First-principles data

La2MgNi4Sb3 (P-4m2)
functional: DFT (r2SCAN)
heat of formation: -0.70 eV/atom

Zn3HgSn8 (Pm-3m)
functional: MACE-MPA-0 (machine-learned potential)
heat of formation: 0.09 eV/atom

CsTbS2 (R-3m)
functional: r²SCAN+rVV10
heat of formation: -2.17 eV/atom

ZrWTi3C5 (R3m)
functional: mBEEF
remark: doubtful: it includes the strain energy of another functional's geometry
heat of formation: -0.72 eV/atom

CuH4WNS4 (I-4)
functional: r²SCAN+D3(BJ)
heat of formation: -0.54 eV/atom

PbSnPoTe (R3m)
functional: r²SCAN+rVV10
heat of formation: -0.30 eV/atom

Cs3MnBr7 (P4/mbm)
functional: r²SCAN+U+rVV10
heat of formation: -1.46 eV/atom

Mg2AuSn (P4/mmm)
functional: vdW-DF3-opt2
heat of formation: -0.38 eV/atom

β-Al2TiO5 (Cmcm)
functional: DFT (r2SCAN)
heat of formation: -3.29 eV/atom
measured: formation enthalpy -2625.5 kJ/mol (298 K)

PtBiSb (P213)
functional: DFT (r2SCAN)
heat of formation: -0.39 eV/atom

Cu3Cr4(PO4)6 (P-1)
functional: r²SCAN+U
heat of formation: -2.22 eV/atom

KMgAlCl6 (P-31c)
functional: r²SCAN+rVV10
heat of formation: -2.09 eV/atom

Ag2GaSnSe4 (I-4)
functional: r²SCAN+rVV10
heat of formation: -0.33 eV/atom

MgZr2Ga9 (P4/mmm)
functional: DFT (r2SCAN)
heat of formation: -0.32 eV/atom

MgAl2GeN4 (I-4)
functional: DFT (PBEsol)
heat of formation: -1.06 eV/atom

Ag2CuAsS4 (I-4)
functional: hybrid DFT (HSE06)
heat of formation: -0.21 eV/atom

Hf4Co4Ge7 (I4/mmm)
functional: DFT (r2SCAN)
heat of formation: -0.49 eV/atom

La2Sc4Sn3O2 (I4/mmm)
functional: DFT (r2SCAN)
heat of formation: -1.71 eV/atom

YMo2Si2C (P4/mmm)
functional: SevenNet-l3i5 (machine-learned potential)
heat of formation: -0.52 eV/atom

C12H8N2O4Pd (P21/c)
functional: r²SCAN+rVV10
heat of formation: -0.28 eV/atom

Pb0.756Ca0.244Se (Fm-3m), configurationally random alloy
functional: r²SCAN+rVV10
heat of formation: -1.06 eV/atom

C16H13NO5S2Se (P21)
functional: r²SCAN+rVV10
heat of formation: -0.22 eV/atom

BeCuAgGeS4 (I-4)
functional: SG4
heat of formation: -0.40 eV/atom

Cu2ZnGeSe2S2 (Pmn21)
functional: r²SCANh
heat of formation: -0.55 eV/atom